| Compound | Symmetry | Case | Theory | Result |
|---|---|---|---|---|
| Ru2AgCu5 | P3m1 | uniaxially strained by -1.5% along [0001] | GGA-PBEsol | reflectivity at 589 nm 66.98 %; refractive index at a wavelength of 589 nm 2.459; 589 nm extinction coefficient 4.222; refractive index at a wavelength of 193 nm 1.126; 193 nm extinction coefficient 1.831 |
| Ba2Pt4GaSn3 | P-4m2 | - | r²SCAN | density of states at the Fermi level 0.60 per eV per atom |